First-principles data

## NaNbO3 (R3m)
r²SCAN+D3(BJ)-ATM results
Γ-point frequency of the computational cell's topmost phonon branch: 956.5 1/cm

## MgLiRbSe<sub>2</sub> (#119)
GGA-PBEsol results
Γ-point frequency of the computational cell's topmost phonon branch: 416.7 1/cm

## LuNbO4 (P4/nbm)
MACE-MPA-0+D3(BJ) (machine-learned potential) results
Γ-point frequency of the computational cell's topmost phonon branch: 773.9 1/cm

## Fr2LuAgI6 (Fm-3m)
GGA-PBEsol results
Γ-point frequency of the computational cell's topmost phonon branch: 138.1 1/cm
Poisson's ratio from the Hill-averaged bulk and shear moduli: 0.329
longitudinal wave velocity of the polycrystalline aggregate: 2.396 km/s
v<sub>t</sub> (polycrystal): 1.209 km/s
Θ<sub>D</sub> (elastic): 116.9 K

## Pb<sub>3</sub>SnSSe<sub>2</sub>Te (#25)
r²SCAN results
Γ-point frequency of the computational cell's topmost phonon branch: 187.5 1/cm

## CdSiN<sub>2</sub> (#122)
HSE06 results
Γ-point frequency of the computational cell's topmost phonon branch: 928.6 1/cm

## TaCa<sub>2</sub>O<sub>3</sub> (#12), with the lattice vectors of Ca<sub>2</sub>VO<sub>3</sub>
MACE-MPA-0 (machine-learned potential) results
Γ-point frequency of the computational cell's topmost phonon branch: 414.9 1/cm

## KTlCu4Nb2S8 (Pm)
HSE06 results
Γ-point frequency of the computational cell's topmost phonon branch: 455.7 1/cm